When LaZnSi (P63/mmc) is calculated with GGA-PBEsol, the cell volume V (6 atoms) is 130.3 Å³ and the volume per atom is 21.72 Å³.
We ran SevenNet-l3i5+D3(BJ) (machine-learned potential) on ZnHgGe2P3As (P1) and found that its cell volume V (8 atoms) is 174.4 Å³.